At the DFT-r2SCAN level, zirconium monochloride (Fm-3m) shows a cell volume V (Z = 4) of 145.0 Å³ and a volume per atom of 18.12 Å³.
At the r2SCAN+D4 level, La2BiO3Br3 (P21/m) shows a cell volume V of 389.5 Å³ and a number of formula units Z of 2.
According to DFT-PBEsol, Ir5Pt (Cmmm) has a conventional cell volume (Z = 2) of 170.5 Å³ and a volume per atom of 14.21 Å³.
At the r2SCAN+rVV10 level, ZrNb2C (Cmmm) shows a unit cell volume of 130.0 Å³, a number of formula units Z of 2 and a volume per atom of 16.25 Å³.
According to DFT-PBEsol, NiAuZn2Ge2 (R3m) has a unit cell volume (hexagonal axes, 18 atoms) of 295.6 Å³ and a volume per atom of 16.42 Å³.
According to r2SCAN+rVV10, Ag2AlBSe4 (I-4) has a cell volume (16 atoms) of 344.6 Å³.
At the DFT-r2SCAN level, Mg2SCl2 (P-3m1) shows a conventional cell volume of 105.5 Å³ and a number of atoms in the cell of 5.
At the DFT-r2SCAN level, Mo2RuAl3 (P63/mmc) shows a volume of the unit cell (Z = 2) of 173.4 Å³ and a volume per atom of 14.45 Å³.
At the MACE-MPA-0 (machine-learned potential) level, Ba3La6CoNi2 (P-31m) shows a volume of the conventional unit cell (Z = 1) of 448.2 Å³.
According to DFT-r2SCAN, V2W2Al (C2/m) has a cell volume V of 147.2 Å³, a number of formula units Z of 2 and a volume per atom of 14.72 Å³.
At the r2SCAN+rVV10 level, C20H8N2S4 (P21/c) shows a conventional cell volume (Z = 2) of 777.9 Å³.
According to rVV10, Sn2TiS5Se (Cm) has a cell volume V (18 atoms) of 416.8 Å³ and a volume per atom of 23.16 Å³.
At the DFT-r2SCAN level, KWSbO6 (Ima2) shows a cell volume of 547.6 Å³ and a number of formula units Z of 4.
At the PBE+U level, Cs2Ti4Cr2O13 (C2/m) shows a cell volume (Z = 2) of 569.9 Å³ and a volume per atom of 13.57 Å³.
At the DFT-PBEsol level, WMoO4 (P21/c) shows a volume of the conventional unit cell of 130.6 Å³ and a number of formula units Z of 2.
At the PET-MAD-S 1.6 (machine-learned potential) level, W2Ta (I4/mmm) shows a volume of the conventional unit cell of 99.25 Å³ and a number of formula units Z of 2.